DFT results

| Compound | Space group | Functional | Result |
|---|---|---|---|
| tetragonal Hg4CaBaP4 | I-4m2, #119 | r2SCAN | unit cell volume (20 atoms) 564.0 Å³ |
| BiSc3S6 | P21/m | r2SCAN+rVV10 | unit-cell volume 414.8 Å³; number of formula units Z 2; volume per atom 20.74 Å³ |
| rhombohedral CsIO3 | R3m, #160 | r2SCAN+D3(BJ)-ATM | unit-cell volume (hexagonal axes, Z = 3) 302.8 Å³ |
| rhombohedral SnSi4C5 | R3m, #160 | PBEsol | volume of the conventional unit cell (hexagonal axes) 342.2 Å³; number of formula units Z 3 |
| tetragonal Al4Ni15Ti | P4/mmm, #123 | PBEsol | unit-cell volume (20 atoms) 219.0 Å³; volume per atom 10.95 Å³ |
| KBH4 | P42/nmc | AM05 | volume of the unit cell (12 atoms) 149.0 Å³ |
| CsAg | Fm-3m | r2SCAN | unit cell volume (Z = 4) 439.1 Å³ |
| BaCaCdAsBi | Cmc21 | SevenNet-0 (machine-learned potential) | unit-cell volume 651.7 Å³; number of formula units Z 4 |
| V5RuFe4 | P4/mmm | SevenNet-l3i5 (machine-learned potential) | cell volume V (Z = 1) 123.4 Å³ |
| rhombohedral ordered CoGe0.25Si0.75 | R3, #146 | GFN1-xTB (tight binding) | volume of the unit cell (hexagonal axes) 278.4 Å³; number of atoms in the cell 24 |
| hexagonal ZnNiLa | P-62m, #189 | r2SCAN+rVV10 | volume of the unit cell 174.6 Å³; number of atoms in the cell 9; volume per atom 19.40 Å³ |
| CsNdSe2 | P63/mmc | r2SCAN+rVV10 | conventional cell volume 272.7 Å³; number of formula units Z 2; volume per atom 34.09 Å³ |